{"compound": "Ga₇Zn₂Ag₂", "space_group": "No. 15", "method": "r2SCAN", "energy above hull [meV/atom]": 90, "cohesive energy [eV/atom]": 2.52, "states at Fermi level [per eV per atom]": 0.29, "unenhanced Sommerfeld coefficient [mJ/(mol K²)]": 7.6, "density [g/cm³]": 6.95}
{"compound": "Tl₇Sb₂", "space_group": "No. 229", "method": "r²SCAN+rVV10", "energy above hull [meV/atom]": 7, "cohesive energy [eV/atom]": 2.48, "states at Fermi level [per eV per atom]": 0.39, "unenhanced Sommerfeld coefficient [mJ/(mol K²)]": 8.19, "density [g/cm³]": 10.4, "formation energy with spin-orbit coupling [eV/atom]": -0.005, "experiment": "density 10.67 g/cm³ (single crystal, X-ray diffraction)"}
{"compound": "Cu₃Pd₂Y₂(100) surface", "space_group": "No. 12", "system": "8.9-Å-thick slab", "method": "PBEsol+DMFT", "electronic heat capacity coefficient γ [mJ/(mol K²)]": 7.749}
{"compound": "InMo₃", "space_group": "No. 223", "method": "PET-OMAD-S (machine-learned potential)", "lowest optical phonon at the zone centre (negative if imaginary) [cm⁻¹]": 109.6, "mean linear thermal expansion coefficient at 300 K [10⁻⁶/K]": 7.018, "mean Grüneisen parameter at 300 K": 1.974, "heat capacity at constant pressure at 300 K [J/(mol K)]": 94.32, "entropy at 298.15 K [J/(mol K)]": 119.80}